Simulation summary

AgCNiSc2 (P4/mmm) | r²SCAN | energy above hull 62 meV/atom | cohesive energy 5.05 eV/atom | states at Fermi level 0.54 per eV per atom | unenhanced Sommerfeld coefficient 6.35 mJ/(mol K²) | density 5.77 g/cm³
SrVSb2 (R-3m) | PBEsol+DMFT | electronic heat capacity coefficient γ 61.04 mJ/(mol K²)